Calculated properties

Compound, Symmetry, Functional, Remark, Result
In4AsSb3, "I-42m, #121", MACE-MPA-0 (machine-learned potential), -, volume of the unit cell (16 atoms) 551.8 Å³
Al2Ga3P2Sb3, "Cm, #8", PET-OMat-S (machine-learned potential), -, volume of the unit cell 518.1 Å³; number of atoms in the cell 20
cesium rubidium palladium hydride (CsRb3Pd2H8), "P-4, #81", MACE-MPA-0 (machine-learned potential), -, volume of the unit cell 310.7 Å³; number of atoms in the cell 14
MnV3P4O16, "Pm, #6", PBE+U, -, volume of the unit cell 296.9 Å³; number of atoms in the cell 24; volume per atom 12.37 Å³
strontium silver selenide (SrAg2Se2), "P-3m1, #164", r2SCAN+rVV10, -, volume of the unit cell 122.0 Å³; number of atoms in the cell 5
titanium tungsten molybdenum sulfide (Ti2WMoS10), "Pmn21, #31", rev-vdW-DF2, -, volume of the unit cell 526.4 Å³; number of atoms in the cell 28
Li2SrB14, P4/mbm, r2SCAN meta-GGA, -, volume of the unit cell 310.8 Å³; number of formula units Z 2
Sn3Si2GeN8, Cm, r2SCAN meta-GGA, -, volume of the unit cell (28 atoms) 307.5 Å³; volume per atom 10.98 Å³
FeAlB2O6, "R-3, #148", r2SCAN+rVV10, not the ground state, volume of the unit cell (hexagonal axes) 251.9 Å³; number of atoms in the cell 30
ZnRb2GeSe4, "P21, #4", r2SCAN+rVV10, -, volume of the unit cell 473.4 Å³; number of atoms in the cell 16; volume per atom 29.59 Å³
indium aluminum antimonide (InAl2Sb3), "P3m1, #156", r2SCAN+rVV10, -, volume of the unit cell (12 atoms) 371.3 Å³
EuCa2Zn2 intermetallic, "Cmmm, #65", PBEsol+U, -, volume of the unit cell (Z = 2) 295.3 Å³; volume per atom 29.53 Å³
C8H10Sb2, P21/c, r2SCAN+D3(BJ), -, volume of the unit cell (Z = 2) 399.7 Å³; volume per atom 9.992 Å³
monoclinic Se, "P21/c, #14", rev-vdW-DF2, -, volume of the unit cell 941.8 Å³; number of atoms in the cell 32
Ir3Si, I4/mcm, r2SCAN meta-GGA, -, volume of the unit cell 219.4 Å³; number of formula units Z 4
epsilon-InSe, -, PET-OMat-S+D3(BJ) (machine-learned potential), -, volume of the unit cell 234.3 Å³; number of formula units Z 4
CuAu-type CuInS2, -, PET-OMAD-S (machine-learned potential), -, volume of the unit cell (Z = 1) 83.10 Å³
SnGeSb2Te2, "P3m1, #156", r2SCAN+rVV10, -, volume of the unit cell 181.5 Å³; number of formula units Z 1
WTaS2Te2, "P-6m2, #187", PBE+D3(BJ), -, volume of the unit cell 127.0 Å³; number of atoms in the cell 6; volume per atom 21.16 Å³
Hf2N2Te, "P63/mmc, #194", r2SCAN meta-GGA, -, volume of the unit cell 163.1 Å³; number of formula units Z 2
TaPtSi, Pnma, GGA-PBEsol, -, volume of the unit cell (12 atoms) 179.1 Å³
HfPtCuGa intermetallic, "F-43m, #216", r2SCAN meta-GGA, -, volume of the unit cell (Z = 4) 249.4 Å³; volume per atom 15.59 Å³
MnFePd6 intermetallic, "Fm-3m, #225", SevenNet-l3i5 (machine-learned potential), -, volume of the unit cell 474.7 Å³; number of atoms in the cell 32; volume per atom 14.84 Å³
lithium lanthanum carbide (LiLaC), "P4/mmm, #123", r2SCAN+rVV10, -, volume of the unit cell (Z = 1) 60.24 Å³